At the HSE06 level, a defect pair of a tin dopant on a germanium site and interstitial oxygen (Sn_Ge–Oᵢ) in zinc-blende Si₀.₅Ge₀.₅ in F-43m (atomically ordered alloy) (remark: Sn_Ge–O_i(0) can rearrange into a lower defect; Sn_Ge(0) can rearrange into a lower defect) shows a pairing energy for Fermi energy at the valence band edge (isolated defects minus complex) of -0.10 eV, a pairing energy for Fermi energy at mid-gap (isolated defects minus complex) of -0.10 eV, a pairing energy for Fermi energy at the conduction band edge (isolated defects minus complex) of -0.10 eV and a pairing energy for neutral defects (isolated defects minus complex) of -0.10 eV.
According to PBE0, a defect pair of a tungsten dopant on a hafnium site and a vacancy on the oxygen sublattice (W_Hf–V_O) in baddeleyite-type HfO₂ (remark: some electrons of W_Hf–v_O(-3) may be the host's own) has a pairing energy for W_Hf⁻ + V_O²⁻ -> (W_Hf-V_O)³⁻ (isolated defects minus complex) of 2.22 eV.